Simulation summary

## orthorhombic BaNiPtAl5 [Imm2, orthorhombic]
r²SCAN results
shear modulus of elasticity: 54.1 GPa
elastic modulus (E): 131 GPa
negative ratio of transverse to axial strain: 0.21
D_calc: 5.69 g/cm^3
bulk modulus B: 72.3 GPa
A^U: 0.35

## tetragonal ScPdIn5 [P4/mmm, tetragonal]
r²SCAN results
shear modulus of elasticity: 25.6 GPa
elastic modulus (E): 68.9 GPa
negative ratio of transverse to axial strain: 0.34
D_calc: 7.72 g/cm^3
bulk modulus B: 73.4 GPa
A^U: 0.33

## orthorhombic V3Ru3Ir2 [Pmmm, orthorhombic]
r²SCAN results
shear modulus of elasticity: 115 GPa
elastic modulus (E): 306 GPa
negative ratio of transverse to axial strain: 0.33
D_calc: 12.8 g/cm^3
bulk modulus B: 292 GPa
A^U: 0.70

## cubic V6SnSi [Pm-3, cubic]
r²SCAN results
shear modulus of elasticity: 72 GPa
elastic modulus (E): 191 GPa

## cubic TiFeIrGa [F-43m, cubic]
r²SCAN results
shear modulus of elasticity: 120 GPa
elastic modulus (E): 301 GPa
negative ratio of transverse to axial strain: 0.25
D_calc: 11.4 g/cm^3
bulk modulus B: 201 GPa
A^U: 0.10

## cubic CuNiTe [F-43m, cubic]
r²SCAN results
shear modulus of elasticity: 22.4 GPa
elastic modulus (E): 62.9 GPa
negative ratio of transverse to axial strain: 0.41
D_calc: 8.39 g/cm^3
bulk modulus B: 114 GPa
A^U: 0.42

## monoclinic Sc6Se5 [C2/m, monoclinic]
r²SCAN results
shear modulus of elasticity: 38.0 GPa
elastic modulus (E): 98.0 GPa
negative ratio of transverse to axial strain: 0.29
D_calc: 4.72 g/cm^3
bulk modulus B: 77.8 GPa
A^U: 0.99

## KAl(NH2)4 [C2221]
r²SCAN results
shear modulus of elasticity: 8.7 GPa
elastic modulus (E): 22.1 GPa
negative ratio of transverse to axial strain: 0.28
D_calc: 1.53 g/cm^3
bulk modulus B: 16.5 GPa
A^U: 0.59
experiment: KAl(NH2)4 (α, orthorhombic): density 1.45 g/cm³

## CuSnIrS4 [Imma]
r²SCAN results
shear modulus of elasticity: 50.5 GPa
elastic modulus (E): 129 GPa
negative ratio of transverse to axial strain: 0.28
D_calc: 6.34 g/cm^3
bulk modulus B: 95.4 GPa
A^U: 0.15

## stannite Cu2ZnSiTe4
r2SCAN+rVV10 results
shear modulus of elasticity: 28 GPa
elastic modulus (E): 73 GPa

## hexagonal Y3IrAg2In3 [P-62m, hexagonal]
r²SCAN results
shear modulus of elasticity: 34.3 GPa
elastic modulus (E): 90.8 GPa
negative ratio of transverse to axial strain: 0.32
D_calc: 8.30 g/cm^3
bulk modulus B: 85.1 GPa
A^U: 0.67

## BaY2Te4 [Pnma]
r2SCAN+rVV10 results
shear modulus of elasticity: 23 GPa
elastic modulus (E): 58 GPa